First-principles data

Holes in Sr4HfO6 in R-3c was studied in HSE06 + SOC (remark: The holes are so heavy that they may hop rather than move in bands, which the calculation assumes), where its peak τ-scaled power factor σS²/τ at room temperature equals 11 ×10¹⁰ W/(m K² s), its peak τ-scaled power factor σS²/τ at 600 K equals 16 ×10¹⁰ W/(m K² s) and its peak τ-scaled power factor σS²/τ at 900 K equals 18 ×10¹⁰ W/(m K² s).
Bi₇La₃ in #65 was studied in r²SCAN+rVV10, where its La 5d PDOS per atom integrated over occupied states equals 2.1, its La 4f PDOS per atom integrated over occupied states equals 0.2, its occupied La 4f band center relative to the Fermi level equals -1.21 eV, its Bi 6s PDOS per atom integrated over occupied states equals 1.8, its occupied Bi 6s band center relative to the Fermi level equals -10.93 eV and its Bi 6p PDOS per atom integrated over occupied states equals 3.2.
W₂P in #140 (on the lattice of W2B) was studied in r²SCAN, where its lowest zone-center optical phonon frequency (negative if imaginary) equals 153.5 cm-1.
Sn₂BaO₅ in #71 was studied in r²SCAN, where its enthalpy of formation equals -1.91 eV per atom.